Simulation summary

Within r²SCAN+rVV10 shifted to the HSE06 gap, RbKGeSe3 (space group P-1) is found to have a refractive index at long wavelengths of 2.10, an electronic permittivity of 4.41, a refractive index at 589 nm of 2.22, a birefringence at long wavelengths of 0.112, a birefringence at 589 nm of 0.120 and an onset of direct absorption at 1 per μm of 2.80 eV. Electrons in Sn4GeTe4Se (space group R3m) was studied in HSE06+SOC, where its Seebeck coefficient at 900 K (doping 1e+18 per cm³) equals -53 μV/K, its Seebeck coefficient at 900 K (doping 1e+19 per cm³) equals -138 μV/K and its Seebeck coefficient at 900 K (doping 1e+20 per cm³) equals -213 μV/K. Within r²SCAN+rVV10, elpasolite Cs2KScCl6 (space group Fm-3m) is found to have a mean Bader basin volume (Cs) of 40.5 Å³, a mean Bader basin volume (K) of 18.7 Å³, a mean Bader basin volume (Sc) of 9.4 Å³ and a mean Bader basin volume (Cl) of 34.2 Å³. Mg6Pd5Au (space group Cmmm) was studied in r2SCAN, where its states at the Fermi level per eV per atom of its element (Pd 4d) equals 0.20 and its states at the Fermi level per eV per atom of its element (Au 5d) equals 0.060. La3RuRh (space group P21/c) was studied in r2SCAN, where its plasma frequency equals 1.47 eV, its rms Fermi velocity equals 2.13 ×10⁵ m/s, its resistivity times mean free path equals 52.5 ×10⁻¹⁶ Ω m², its lowest plasma frequency equals 1.25 eV, its highest plasma frequency equals 1.58 eV and its resistivity times mean free path along best axis equals 46.3 ×10⁻¹⁶ Ω m². Within r2SCAN, Pt2CuZn3 (space group P-3m1) is found to have a unscreened plasma energy of free electrons of 6.55 eV, a least unscreened plasma energy over polarisations of 5.96 eV, a lowest plasmon of 13.44 eV, a plasmonic quality −ε1/ε2 at 633 nm of 1.8, a sunlight absorbed by an opaque piece of 24 % and a daylight through a 10 nm film of 46 %. Ti8TaW11N20 (space group Pm) was studied in r2SCAN, where its density equals 12.02 g/cm³, its cohesive energy equals 6.80 eV/atom and its states at Fermi level equals 0.18 per eV per atom. Na2Hf2ZrS6 (space group C2/m) was studied in r2SCAN, where its interband ε2 (0.5 eV) equals 0.54, its interband ε2 (0.75 eV) equals 0.15, its interband ε2 (1 eV) equals 0.05, its interband ε2 (1.25 eV) equals 0.05, its interband ε2 (1.5 eV) equals 0.17 and its interband ε2 (2 eV) equals 0.21.